Calculated properties

r2SCAN run on Co2Ni6Ir in C2/m finished: field gradient Vzz (Co) = 1.56 ×10²¹ V/m², field gradient's asymmetry (Co) = 0.95, quadrupole coupling size (Co) = 15.9 MHz, highest NQR line (Co) = 3.07 MHz
r2SCAN run on Y2RuPdC in P4/mmm finished: field gradient Vzz (Pd) = 7.91 ×10²¹ V/m², field gradient's asymmetry (Pd) = 0.00, quadrupole coupling size (Pd) = 126 MHz, highest NQR line (Pd) = 37.9 MHz, field gradient Vzz (C) = -3.45 ×10²¹ V/m², field gradient's asymmetry (C) = 0.00
r2SCAN run on LaWGe3 in P63/mmc finished: field gradient Vzz (La) = -1.28 ×10²¹ V/m², field gradient's asymmetry (La) = 0.00, quadrupole coupling size (La) = 6.38 MHz, highest NQR line (La) = 1.37 MHz, field gradient Vzz (W) = -12.3 ×10²¹ V/m², field gradient's asymmetry (W) = 0.00
r2SCAN run on ZnRuTaO6 in P42nm finished: field gradient Vzz (Zn) = 1.25 ×10²¹ V/m², field gradient's asymmetry (Zn) = 0.58, quadrupole coupling size (Zn) = 3.69 MHz, highest NQR line (Zn) = 1.05 MHz, field gradient Vzz (Ru) = 1.20 ×10²¹ V/m², field gradient's asymmetry (Ru) = 0.73
r2SCAN run on Sr4InO5 in I4 finished: field gradient Vzz (Sr) = 2.09 ×10²¹ V/m², field gradient's asymmetry (Sr) = 0.69, quadrupole coupling size (Sr) = 15.4 MHz, highest NQR line (Sr) = 2.46 MHz, field gradient Vzz (In) = -10.2 ×10²¹ V/m², field gradient's asymmetry (In) = 0.00
r2SCAN run on TiPd8Sn2 in C2/m finished: field gradient Vzz (Ti) = -1.83 ×10²¹ V/m², field gradient's asymmetry (Ti) = 0.35, quadrupole coupling size (Ti) = 10.9 MHz, highest NQR line (Ti) = 2.31 MHz, field gradient Vzz (Sn) = 9.59 ×10²¹ V/m², field gradient's asymmetry (Sn) = 0.81
r2SCAN run on Y8Ge3SeS4 in R-3m finished: field gradient Vzz (Ge) = 0.72 ×10²¹ V/m², field gradient's asymmetry (Ge) = 0.88, quadrupole coupling size (Ge) = 3.41 MHz, highest NQR line (Ge) = 0.531 MHz, field gradient Vzz (Se) = 3.23 ×10²¹ V/m², field gradient's asymmetry (Se) = 0.00
r2SCAN+rVV10 run on RbTlSe3 in Cmc21 finished: field gradient Vzz (Rb) = 1.52 ×10²¹ V/m², field gradient's asymmetry (Rb) = 0.41, quadrupole coupling size (Rb) = 4.92 MHz, highest NQR line (Rb) = 2.53 MHz, field gradient Vzz (Tl) = -7.65 ×10²¹ V/m², field gradient's asymmetry (Tl) = 0.88
r2SCAN run on Ba8RhAu3 in C222 finished: field gradient Vzz (Rh) = -0.91 ×10²¹ V/m², field gradient's asymmetry (Rh) = 0.45
r2SCAN run on FePd5 in P-62m finished: field gradient Vzz (Fe) = 0.00 ×10²¹ V/m²
r2SCAN run on Sr4AgF10 in R-3m finished: field gradient Vzz (Ag) = 28.6 ×10²¹ V/m², field gradient's asymmetry (Ag) = 0.00
r2SCAN run on Cs3KCa2F9 in P-3m1 finished: field gradient Vzz (K) = -0.51 ×10²¹ V/m², field gradient's asymmetry (K) = 0.00, quadrupole coupling size (K) = 0.741 MHz, highest NQR line (K) = 0.370 MHz, field gradient Vzz (Ca) = -0.09 ×10²¹ V/m², field gradient's asymmetry (Ca) = 0.00
r2SCAN run on TbRu2Si2 in I4/mmm finished: field gradient Vzz (Ru) = 6.10 ×10²¹ V/m², field gradient's asymmetry (Ru) = 0.00, quadrupole coupling size (Ru) = 67.9 MHz, highest NQR line (Ru) = 20.4 MHz, field gradient Vzz (Si) = 2.30 ×10²¹ V/m², field gradient's asymmetry (Si) = 0.00
r2SCAN run on Nb6VRh in Pm-3 finished: field gradient Vzz (Nb) = 12.6 ×10²¹ V/m², field gradient's asymmetry (Nb) = 0.02, quadrupole coupling size (Nb) = 97.5 MHz, highest NQR line (Nb) = 16.2 MHz, field gradient Vzz (V) = 0.00 ×10²¹ V/m², field gradient Vzz (Rh) = 0.00 ×10²¹ V/m²
r2SCAN run on Ca2HfPt4Ga3 in P-4m2 finished: field gradient Vzz (Ca) = 0.95 ×10²¹ V/m², field gradient's asymmetry (Ca) = 0.22, quadrupole coupling size (Ca) = 0.939 MHz, highest NQR line (Ca) = 0.200 MHz, field gradient's asymmetry (Hf) = 0.00
r2SCAN+U run on Fr2UBr6 in Fm-3m finished: field gradient Vzz (Fr) = 0.31 ×10²¹ V/m², field gradient's asymmetry (Fr) = 0.00, field gradient Vzz (Br) = 6.04 ×10²¹ V/m², field gradient's asymmetry (Br) = 0.04, quadrupole coupling size (Br) = 45.1 MHz, highest NQR line (Br) = 22.6 MHz
r2SCAN+rVV10 run on SrAu2Br8 in I422 finished: field gradient Vzz (Sr) = 2.41 ×10²¹ V/m², field gradient's asymmetry (Sr) = 0.00, quadrupole coupling size (Sr) = 17.7 MHz, highest NQR line (Sr) = 2.96 MHz, field gradient Vzz (Br) = 59.2 ×10²¹ V/m², field gradient's asymmetry (Br) = 0.22
r2SCAN run on Pd4AgSb in C2/m finished: field gradient Vzz (Ag) = 6.01 ×10²¹ V/m², field gradient's asymmetry (Ag) = 0.54, field gradient Vzz (Sb) = 5.94 ×10²¹ V/m², field gradient's asymmetry (Sb) = 0.27, quadrupole coupling size (Sb) = 78.1 MHz, highest NQR line (Sb) = 23.1 MHz
r2SCAN run on Gd2Ge2O7 in P41212 finished: field gradient Vzz (Gd) = 13.9 ×10²¹ V/m², field gradient's asymmetry (Gd) = 0.96, quadrupole coupling size (Gd) = 427 MHz, highest NQR line (Gd) = 244 MHz, field gradient Vzz (Ge) = -7.99 ×10²¹ V/m², field gradient's asymmetry (Ge) = 0.58
r2SCAN run on Pd6Cu2Ge in C2/m finished: field gradient Vzz (Cu) = -0.76 ×10²¹ V/m², field gradient's asymmetry (Cu) = 0.27, quadrupole coupling size (Cu) = 4.03 MHz, highest NQR line (Cu) = 2.04 MHz, field gradient Vzz (Ge) = 7.31 ×10²¹ V/m², field gradient's asymmetry (Ge) = 0.76
r2SCAN+rVV10 run on KPbYBr6 in P-31c finished: field gradient Vzz (K) = 0.23 ×10²¹ V/m², field gradient's asymmetry (K) = 0.00, quadrupole coupling size (K) = 0.332 MHz, highest NQR line (K) = 0.166 MHz, field gradient Vzz (Pb) = 3.32 ×10²¹ V/m², field gradient's asymmetry (Pb) = 0.00
r2SCAN run on Y4IrSe2S in Imma finished: field gradient Vzz (S) = 1.38 ×10²¹ V/m², field gradient's asymmetry (S) = 0.83, quadrupole coupling size (S) = 2.31 MHz, highest NQR line (S) = 1.28 MHz
r2SCAN+U run on BaFe2(P2O7)2 in P-1 finished: field gradient Vzz (Ba) = 13.1 ×10²¹ V/m², field gradient's asymmetry (Ba) = 0.66, quadrupole coupling size (Ba) = 74.7 MHz, highest NQR line (Ba) = 39.9 MHz, field gradient Vzz (Fe) = -1.01 ×10²¹ V/m², field gradient's asymmetry (Fe) = 0.34
r2SCAN run on Sr2MgGa2 in C2/m finished: field gradient Vzz (Mg) = 0.25 ×10²¹ V/m², field gradient's asymmetry (Mg) = 0.79, quadrupole coupling size (Mg) = 1.22 MHz, highest NQR line (Mg) = 0.335 MHz
r2SCAN run on Sc2Hf4Ga3N3 in C2/c finished: field gradient Vzz (Sc) = 1.14 ×10²¹ V/m², field gradient's asymmetry (Sc) = 0.30, quadrupole coupling size (Sc) = 6.06 MHz, highest NQR line (Sc) = 1.29 MHz
r2SCAN run on Sr3Pt3Al in Cmcm finished: field gradient Vzz (Al) = 4.06 ×10²¹ V/m², field gradient's asymmetry (Al) = 0.36, quadrupole coupling size (Al) = 14.4 MHz, highest NQR line (Al) = 4.22 MHz
r2SCAN+rVV10 run on Rb2AgInBr6 in P21/c finished: field gradient Vzz (Rb) = 1.59 ×10²¹ V/m², field gradient's asymmetry (Rb) = 0.44, quadrupole coupling size (Rb) = 5.14 MHz, highest NQR line (Rb) = 2.65 MHz, field gradient Vzz (Ag) = 1.13 ×10²¹ V/m², field gradient's asymmetry (Ag) = 0.91
r2SCAN+U+rVV10 run on CsNaCoBr4 in P21/m finished: field gradient Vzz (Cs) = -4.36 ×10²¹ V/m², field gradient's asymmetry (Cs) = 0.67, quadrupole coupling size (Cs) = 0.361 MHz, highest NQR line (Cs) = 0.074 MHz, field gradient Vzz (Na) = -0.64 ×10²¹ V/m², field gradient's asymmetry (Na) = 0.14
r2SCAN+rVV10 run on Mn2CrSe6 in C2/m finished: field gradient Vzz (Mn) = -0.15 ×10²¹ V/m², field gradient's asymmetry (Mn) = 0.38, quadrupole coupling size (Mn) = 1.19 MHz, highest NQR line (Mn) = 0.349 MHz, field gradient Vzz (Cr) = -0.39 ×10²¹ V/m², field gradient's asymmetry (Cr) = 0.60
r2SCAN run on SrAgTe2S4 in I-42m finished: field gradient Vzz (Te) = -69.7 ×10²¹ V/m², field gradient's asymmetry (Te) = 0.00, field gradient Vzz (S) = 16.2 ×10²¹ V/m², field gradient's asymmetry (S) = 0.33, quadrupole coupling size (S) = 27.1 MHz, highest NQR line (S) = 13.8 MHz
r2SCAN run on FrAuSn2 in Cmcm finished: field gradient Vzz (Fr) = -15.0 ×10²¹ V/m², field gradient's asymmetry (Fr) = 0.46, field gradient Vzz (Sn) = -5.81 ×10²¹ V/m², field gradient's asymmetry (Sn) = 0.05
r2SCAN run on CdTcO4Br in C2/m finished: field gradient Vzz (Br) = -23.7 ×10²¹ V/m², field gradient's asymmetry (Br) = 0.23, quadrupole coupling size (Br) = 177 MHz, highest NQR line (Br) = 89.3 MHz